With Boltzmann equation in r2SCAN+rVV10, with Hg's mass set to 112.4, we obtain for Hg2Se3Zn (Cc, monoclinic) (temperature: 300, mass of: Hg, mass: 112.4) a mean fractional linewidth ⟨Γ/ω⟩ at room temperature from the phonon BTE (r2SCAN, one element assigned a different mass) of 10.25 %.